RuIr$_{3}$Ga$_{4}$ [Pmmm] by DFT (r2SCAN) -> Im ε$_{inter}$ at ħω = 0.5 eV 20, Im ε$_{inter}$ at ħω = 0.75 eV 16, Im ε$_{inter}$ at ħω = 1 eV 13, Im ε$_{inter}$ at ħω = 1.25 eV 13, Im ε$_{inter}$ at ħω = 1.5 eV 16, Im ε$_{inter}$ at ħω = 2 eV 15
Sr$_{3}$Ni$_{6}$Sb$_{4}$P$_{2}$ [Immm] by DFT (r2SCAN) -> Im ε$_{inter}$ at ħω = 3 eV 8.9, Im ε$_{inter}$ at ħω = 5 eV 6.6
Sc2Fe3Al [P63/mmc] by DFT (r2SCAN) -> Im ε$_{inter}$ at ħω = 0.5 eV 62, Im ε$_{inter}$ at ħω = 0.75 eV 55, Im ε$_{inter}$ at ħω = 1 eV 47, Im ε$_{inter}$ at ħω = 1.25 eV 38, Im ε$_{inter}$ at ħω = 1.5 eV 32, Im ε$_{inter}$ at ħω = 2 eV 21
Sr12Ag6Al [Im-3] by DFT (r2SCAN) -> Im ε$_{inter}$ at ħω = 0.5 eV 82, Im ε$_{inter}$ at ħω = 0.75 eV 53, Im ε$_{inter}$ at ħω = 1 eV 27, Im ε$_{inter}$ at ħω = 1.25 eV 16, Im ε$_{inter}$ at ħω = 1.5 eV 15, Im ε$_{inter}$ at ħω = 2 eV 11
WPd$_{3}$Pt$_{4}$ [I4/mmm] by DFT (r2SCAN) -> Im ε$_{inter}$ at ħω = 3 eV 19, Im ε$_{inter}$ at ħω = 5 eV 5.2
MnCo [Pm-3m] by DFT (r2SCAN) -> Im ε$_{inter}$ at ħω = 3 eV 27, Im ε$_{inter}$ at ħω = 5 eV 5.8
Ba$_{2}$IrAuGe [P4/nmm] by DFT (r2SCAN) -> Im ε$_{inter}$ at ħω = 3 eV 7.8, Im ε$_{inter}$ at ħω = 5 eV 6.9
Mg$_{2}$Cu$_{5}$Zn [P4/mmm] by DFT (r2SCAN) -> Im ε$_{inter}$ at ħω = 0.5 eV 60, Im ε$_{inter}$ at ħω = 0.75 eV 14, Im ε$_{inter}$ at ħω = 1 eV 5.6, Im ε$_{inter}$ at ħω = 1.25 eV 2.7, Im ε$_{inter}$ at ħω = 1.5 eV 1.6, Im ε$_{inter}$ at ħω = 2 eV 1.1
Zr8Te2S [C2/m] by DFT (r2SCAN) -> Im ε$_{inter}$ at ħω = 0.5 eV 74, Im ε$_{inter}$ at ħω = 0.75 eV 46, Im ε$_{inter}$ at ħω = 1 eV 37, Im ε$_{inter}$ at ħω = 1.25 eV 31, Im ε$_{inter}$ at ħω = 1.5 eV 27, Im ε$_{inter}$ at ħω = 2 eV 20
MoPt2Ge2Si [Pmc21] by DFT (r2SCAN) -> Im ε$_{inter}$ at ħω = 0.5 eV 21, Im ε$_{inter}$ at ħω = 0.75 eV 11, Im ε$_{inter}$ at ħω = 1 eV 10, Im ε$_{inter}$ at ħω = 1.25 eV 13, Im ε$_{inter}$ at ħω = 1.5 eV 19, Im ε$_{inter}$ at ħω = 2 eV 18
La$_{2}$RhCu$_{3}$ [Pmm2] by DFT (r2SCAN) -> Im ε$_{inter}$ at ħω = 3 eV 12, Im ε$_{inter}$ at ħω = 5 eV 5.1
BaSrAu$_{2}$As$_{2}$ [P-3m1] by r2SCAN+rVV10 -> Im ε$_{inter}$ at ħω = 0.5 eV 9.6, Im ε$_{inter}$ at ħω = 0.75 eV 11, Im ε$_{inter}$ at ħω = 1 eV 10, Im ε$_{inter}$ at ħω = 1.25 eV 7.0, Im ε$_{inter}$ at ħω = 1.5 eV 6.5, Im ε$_{inter}$ at ħω = 2 eV 12
Pd$_{4}$Ga [Fdd2] by DFT (r2SCAN) -> Im ε$_{inter}$ at ħω = 3 eV 11, Im ε$_{inter}$ at ħω = 5 eV 6.1
CaIrAs [I4$_{1}$md] by DFT (r2SCAN) -> Im ε$_{inter}$ at ħω = 0.5 eV 55, Im ε$_{inter}$ at ħω = 0.75 eV 37, Im ε$_{inter}$ at ħω = 1 eV 25, Im ε$_{inter}$ at ħω = 1.25 eV 26, Im ε$_{inter}$ at ħω = 1.5 eV 23, Im ε$_{inter}$ at ħω = 2 eV 13
Sc$_{2}$AuZn$_{16}$ [R3m] by DFT (r2SCAN) -> Im ε$_{inter}$ at ħω = 3 eV 25, Im ε$_{inter}$ at ħω = 5 eV 5.2
YZn$_{2}$ [Imma] by DFT (r2SCAN) -> Im ε$_{inter}$ at ħω = 3 eV 7.7, Im ε$_{inter}$ at ħω = 5 eV 8.6
NbPt12Zn3 [P4/mmm] by DFT (r2SCAN) -> Im ε$_{inter}$ at ħω = 3 eV 18, Im ε$_{inter}$ at ħω = 5 eV 6.2
Ti4Ir7Si6 [Im-3m] by DFT (r2SCAN) -> Im ε$_{inter}$ at ħω = 0.5 eV 2.2, Im ε$_{inter}$ at ħω = 0.75 eV 2.3, Im ε$_{inter}$ at ħω = 1 eV 12, Im ε$_{inter}$ at ħω = 1.25 eV 27, Im ε$_{inter}$ at ħω = 1.5 eV 15, Im ε$_{inter}$ at ħω = 2 eV 28
Mo$_{4}$Ir$_{5}$Zn [P4/mmm] by DFT (r2SCAN) -> Im ε$_{inter}$ at ħω = 3 eV 26, Im ε$_{inter}$ at ħω = 5 eV 12
PdPtCu2 [Fm-3m] by DFT (r2SCAN) -> Im ε$_{inter}$ at ħω = 3 eV 10, Im ε$_{inter}$ at ħω = 5 eV 5.0
SrIrZnSn [R3m] by DFT (r2SCAN) -> Im ε$_{inter}$ at ħω = 3 eV 4.9, Im ε$_{inter}$ at ħω = 5 eV 5.7
BaPt$_{2}$Si$_{2}$ [C2/m] by DFT (r2SCAN) -> Im ε$_{inter}$ at ħω = 0.5 eV 10, Im ε$_{inter}$ at ħω = 0.75 eV 10, Im ε$_{inter}$ at ħω = 1 eV 11, Im ε$_{inter}$ at ħω = 1.25 eV 11, Im ε$_{inter}$ at ħω = 1.5 eV 16, Im ε$_{inter}$ at ħω = 2 eV 15
YAu$_{3}$ [P6$_{3}$/mmc] by DFT (r2SCAN) -> Im ε$_{inter}$ at ħω = 3 eV 6.0, Im ε$_{inter}$ at ħω = 5 eV 8.3
TiTaB$_{4}$ [P6/mmm] by DFT (r2SCAN) -> Im ε$_{inter}$ at ħω = 0.5 eV 36, Im ε$_{inter}$ at ħω = 0.75 eV 28, Im ε$_{inter}$ at ħω = 1 eV 25, Im ε$_{inter}$ at ħω = 1.25 eV 21, Im ε$_{inter}$ at ħω = 1.5 eV 18, Im ε$_{inter}$ at ħω = 2 eV 16
Ti$_{2}$MnFe [P4/mmm] by DFT (r2SCAN) -> Im ε$_{inter}$ at ħω = 3 eV 25, Im ε$_{inter}$ at ħω = 5 eV 13
Y6SiP2S3 [C2/m] by DFT (r2SCAN) -> Im ε$_{inter}$ at ħω = 3 eV 6.4, Im ε$_{inter}$ at ħω = 5 eV 6.8
CrFeSb [F-43m] by DFT (r2SCAN) -> Im ε$_{inter}$ at ħω = 0.5 eV 33, Im ε$_{inter}$ at ħω = 0.75 eV 14, Im ε$_{inter}$ at ħω = 1 eV 13, Im ε$_{inter}$ at ħω = 1.25 eV 10, Im ε$_{inter}$ at ħω = 1.5 eV 9.4, Im ε$_{inter}$ at ħω = 2 eV 13
SrGeN [P4/nmm] by DFT (r2SCAN) -> Im ε$_{inter}$ at ħω = 0.5 eV 6.2, Im ε$_{inter}$ at ħω = 0.75 eV 2.7, Im ε$_{inter}$ at ħω = 1 eV 2.7, Im ε$_{inter}$ at ħω = 1.25 eV 4.5, Im ε$_{inter}$ at ħω = 1.5 eV 2.7, Im ε$_{inter}$ at ħω = 2 eV 1.3
K$_{3}$Na$_{4}$Hg$_{4}$ [Immm] by DFT (r2SCAN) -> Im ε$_{inter}$ at ħω = 3 eV 0.54, Im ε$_{inter}$ at ħω = 5 eV 2.1
Y$_{6}$Pd$_{5}$Zn [Cmmm] by DFT (r2SCAN) -> Im ε$_{inter}$ at ħω = 0.5 eV 59, Im ε$_{inter}$ at ħω = 0.75 eV 21, Im ε$_{inter}$ at ħω = 1 eV 13, Im ε$_{inter}$ at ħω = 1.25 eV 11, Im ε$_{inter}$ at ħω = 1.5 eV 9.3, Im ε$_{inter}$ at ħω = 2 eV 7.9
LaMo$_{6}$Te$_{8}$ [R-3] by r2SCAN+rVV10 -> Im ε$_{inter}$ at ħω = 0.5 eV 8.1, Im ε$_{inter}$ at ħω = 0.75 eV 4.7, Im ε$_{inter}$ at ħω = 1 eV 6.4, Im ε$_{inter}$ at ħω = 1.25 eV 7.3, Im ε$_{inter}$ at ħω = 1.5 eV 8.2, Im ε$_{inter}$ at ħω = 2 eV 12
Y$_{4}$SiAsTe$_{2}$ [P2/m] by r2SCAN+rVV10 -> Im ε$_{inter}$ at ħω = 3 eV 8.1, Im ε$_{inter}$ at ħω = 5 eV 10